First-principles data

Compound & Symmetry & Theory & Thermal expansion at 300 K (a) [ppm/K] & Thermal expansion at 300 K (b) [ppm/K] & Thermal expansion at 300 K (c) [ppm/K] \\
\hline
AlN2Ti & P4/mmm & DFT (r2SCAN) & 7.4 & 7.4 & 9.3 \\